First-principles data

Crystal, Space group, Method, Result
Bi2GeTe4, C2/m, DFT-PBEsol, volume of the conventional unit cell 458.8 Å³; number of atoms in the cell 14
BePb3S4, C2/m, GAM, volume of the conventional unit cell (16 atoms) 466.8 Å³; volume per atom 29.18 Å³